- WNbGe2Si2 (Amm2): LDA unit cell volume (24 atoms) 348.7 Å³
- SrAgSbSe3 (P21/m): r2SCAN+rVV10 unit cell volume 313.9 Å³, number of formula units Z 2
- CdMn4Se4Te (Cm): MACE-MPA-0 (machine-learned potential) (remark: not the ground state) cell volume V (20 atoms) 569.7 Å³
- LiVTiSe4 (Cm): MACE-MPA-0 (machine-learned potential) volume of the unit cell 287.7 Å³, number of formula units Z 2, volume per atom 20.55 Å³